DFT results

crystal & space group & theory & electron effective mass in the lightest direction [m_e] & m*e along the heaviest axis [m_e] & splitting between the lowest and next conduction bands at the conduction band minimum [eV] & minimum interband spacing to the next-higher band over near-edge electron states [eV] & abs(Ec↑ − Ec↓) [eV] & hole effective mass in the lightest direction [m_e] \\
\hline
Al5As3S3 & #25 & r2SCAN+rVV10 & 0.23 & 0.58 & 0.71 & 0.09 & 0.00 & 0.17 \\